La2Mg3Ni2Ga (No. 8) by r²SCAN => CIE L* 81, a* value -1, CIE b* 1, chroma C* 1